HSE06 predicts that N on O's site next to interstitial Zn in wurtzite ZnO (space group P63mc) has a transition level above valence band (+2/+1) of 0.12 eV and a transition level below conduction band (+2/+1) of 2.41 eV.

DD-RSH-CAM predicts that Si-site P (P_Si) in La2 O4 Se1 Si1 (space group Pbcm, No. 57) has a transition level above valence band (+1/-1) of 3.16 eV and a transition level below conduction band (+1/-1) of 1.25 eV.

HSE06 predicts that a vacant In site (Va_In) in indium niobate (space group C2/m, No. 12) (remark: further charges may be stable) has a transition level above valence band (+2/+1) of 1.08 eV, a transition level below conduction band (+2/+1) of 3.98 eV, a transition level above valence band (+1/-3) of 1.79 eV and a transition level below conduction band (+1/-3) of 3.26 eV.

HSE06 predicts that the Ti–N complex (Ti_Ga–N_O) in beta-gallium oxide (space group C2/m, No. 12) (remark: N_O–Ti_Ga(+4) may not be converged) has a transition level above valence band (+4/+2) of 0.55 eV and a transition level below conduction band (+4/+2) of 3.64 eV.

r2SCAN predicts that Si-site Ta (Ta_Si) in a-Si2N2O (mean of the individual site values) (remark: the same calculation in HSE06 failed its lab check in oxides; a learned potential made the glass) has a transition level above valence band (+1/0) of 1.87 eV, a transition level above valence band (0/-1) of 2.51 eV and a transition level above valence band (+1/-1) of 2.19 eV.

HSE06 predicts that In-site Mg (Mg_In) in Al1 As2 In1 (space group R3m, No. 160) has a transition level above valence band (0/-1) of 0.04 eV and a transition level below conduction band (0/-1) of 1.34 eV.

r2SCAN with HSE06 band edges gives Mg on Ga's site in Ga2SbP (space group I-42d) a transition level above valence band (0/-1) of 0.03 eV and a transition level below conduction band (0/-1) of 1.57 eV.

HSE06 gives a native N interstitial (N_i) in N2 W1 Zn1 (space group P6_3/mmc, No. 194) (remark: further charges may be stable) a transition level above valence band (0/-1) of 0.01 eV and a transition level below conduction band (0/-1) of 0.95 eV.

HSE06 gives interstitial H in α-AlF3 (space group R-3c) a transition level above valence band (+1/0) of 6.86 eV, a transition level below conduction band (+1/0) of 3.66 eV, a transition level above valence band (0/-1) of 7.86 eV and a transition level below conduction band (0/-1) of 2.67 eV.

HSE06 gives the Ti–Si complex (Ti_Hf–Si_Hf) in monoclinic hafnium oxide (remark: some electrons of Si_Hf–Ti_Hf(-3) may be the host's own; Si_Hf–Ti_Hf(-4) may not be converged) a transition level above valence band (-3/-4) of 5.57 eV and a transition level below conduction band (-3/-4) of 0.11 eV.

HSE06 predicts that the vacancy–N complex (Va_As–N_As) in zincblende gallium arsenide (space group F-43m, No. 216) (remark: N_As–v_As(-3) can rearrange into a lower defect; N_As–v_As can rearrange into a lower defect; at or just beyond a band edge in HSE06) has a transition level above valence band (-1/-3) of 1.37 eV and a transition level below conduction band (-1/-3) of -0.02 eV.

HSE06 predicts that interstitial O in NdMoO4Br (space group P-1) (remark: further charges may be stable; 4f levels left out) has a transition level above valence band (0/-2) of 1.62 eV and a transition level below conduction band (0/-2) of 1.44 eV.

HSE06 predicts that O-site Cl (Cl_O) in palladium nitrate (space group P2_1/c, No. 14) (Wyckoff 4e, x = 0.03, y = 0.19, z = 0.21) has a transition level above valence band (+1/0) of 0.91 eV, a transition level below conduction band (+1/0) of 2.63 eV, a transition level above valence band (0/-1) of 2.22 eV and a transition level below conduction band (0/-1) of 1.32 eV.

r2SCAN+rVV10 with HSE06 band edges predicts that an interstitial H atom (H_i) in leiteite (zinc metaarsenite) (remark: further charges may be stable) has a transition level above valence band (+1/-1) of 3.33 eV and a transition level below conduction band (+1/-1) of 1.51 eV.

r2SCAN with HSE06 band edges predicts that Te-site F (F_Te) in Ag2 Ga2 S3 Te1 (space group C2, No. 5) has a transition level above valence band (+1/-1) of 1.44 eV and a transition level below conduction band (+1/-1) of 0.48 eV.

PBE0 gives the H–Cl complex (H_i–Cl_O) in alpha-alumina (space group R-3c, No. 167) (remark: at or just beyond a band edge in HSE06) a transition level above valence band (0/-2) of 8.59 eV and a transition level below conduction band (0/-2) of 0.26 eV.

r2SCAN with HSE06 band edges gives O-site F (F_O) in melilite-type barium magnesium disilicate (Wyckoff 4e, x = 0.36, y = 0.86, z = 0.75) a transition level above valence band (+1/-1) of 4.75 eV and a transition level below conduction band (+1/-1) of 1.52 eV.

HSE06 gives Si-site Al (Al_Si) in X1-LSO (remark: further charges may be stable) a transition level above valence band (0/-1) of 0.95 eV and a transition level below conduction band (0/-1) of 5.39 eV.

r2SCAN with HSE06 band edges gives Hg-site Eu (Eu_Hg) in Be1 Hg1 S2 (space group Pna2_1, No. 33) a transition level above valence band (+1/0) of 0.89 eV and a transition level below conduction band (+1/0) of 1.69 eV.

HSE06 predicts that Gd on Zr's site in HfZrO4 (space group P-1) (remark: 4f levels left out) has a transition level above valence band (+1/-1) of 0.85 eV and a transition level below conduction band (+1/-1) of 4.58 eV.

r2SCAN gives the vacancy–Hf complex (Va_O–Hf_Zr) in monoclinic zirconia (space group P2_1/c, No. 14) a transition level above valence band (+2/+1) of 2.93 eV, a transition level above valence band (+1/0) of 3.32 eV and a transition level above valence band (0/-1) of 4.16 eV.

r2SCAN with HSE06 band edges predicts that interstitial H in NaPrO2 (space group I41/amd) (remark: 4f levels left out) has a transition level above valence band (+1/-1) of 3.41 eV and a transition level below conduction band (+1/-1) of 1.33 eV.

DD-RSH-CAM gives a Se antisite on the W site (Se_W) in 2H-tungsten diselenide a transition level above valence band (0/-1) of 0.90 eV and a transition level below conduction band (0/-1) of 0.61 eV.

DD-RSH-CAM predicts that Zn-site Li (Li_Zn) in As4 Be1 Sn2 Zn1 (space group I-4, No. 82) has a transition level above valence band (0/-1) of 0.03 eV and a transition level below conduction band (0/-1) of 1.19 eV.